crystal	symmetry	theory	energy above the convex hull [meV/atom]	cohesive energy (E_coh) [eV per atom]	electronic density of states at the Fermi level N(E_F) [per eV per atom]	band-structure Sommerfeld coefficient γ_band [mJ/(mol K²)]	ρ [g/cc]	formation energy E_f calculated with spin–orbit coupling (SOC) [eV per atom]
triclinic AcPd4H6	#1	DFT-r2SCAN	3	3.44	0.12	3.0	8.83	-0.352